crystal & symmetry & case & functional & result \\
\hline
AlNb4Te8 & R3m & - & r2SCAN+rVV10 & total spin magnetic moment with spin-orbit coupling 0.99 μB per formula unit \\
C4H5Cl3O3 & P-1 & P = 6 GPa & r2SCAN+D3(BJ)-ATM+SOC & CBM effective mass 2.07 mₑ \\
InSiP & R3m & - & PET-OMat-S (machine-learned potential) & lowest zone-center optical phonon frequency (negative if imaginary) 50.27 cm⁻¹ \\
NiFe5O8 & R-3m & (0001) surface, ending in Fe over 4 O & r²SCAN & vacuum work function 4.5 eV \\